Computed values

* Ba2Au4BiSb3 (space group P-4m2): r²SCAN+rVV10 volume of the unit cell 268.7 Å³, number of atoms in the cell 10, volume per atom 26.87 Å³
* TaVPt2 (space group P4/mmm): r2SCAN volume of the unit cell 182.4 Å³, number of atoms in the cell 12, volume per atom 15.20 Å³